With HSE, we obtain for F at the O position in rhombohedral strontium cyanate [R3c, no. 161] (site 18b at 0.17 0.42 0.54) (remark: further charges may be stable) a (+1/−1) transition level above the valence band of 3.22 eV and a (+1/−1) transition level below the conduction band of 2.16 eV.

Calculations on triclinic vanadium(IV) oxyfluoride [P1, no. 1] with r2SCAN+U yield an effective density of states in the valence band at 300 K of 5.4e+20 cm^-3, a separation of the two highest valence bands in the VBM spin channel of 0.04 eV and an absolute energy difference between the majority- and minority-spin VBMs of 0.13 eV.

Calculations on trigonal HfTaFe₄ [P-3m1, no. 164] with r2SCAN+rVV10 yield a total magnetic moment per atom of 1.31 μB/atom.

Experiment gives unstrained CuAlSe2 (I-42d) an electronic permittivity of 6.3 (298 K, from refractive index squared). Experiment gives unstrained CuAlSe2 (chalcopyrite, I-42d) a refractive index of 2.6. Calculations on chalcopyrite copper aluminum selenide (+2% biaxial strain in the (100) plane) with r²SCAN yield a lowest q = 0 optical phonon frequency ν_opt (minus sign if imaginary) of 65.52 cm^-1, a mean high-frequency relative permittivity of 7.004 and a mean long-wavelength refractive index of 2.647.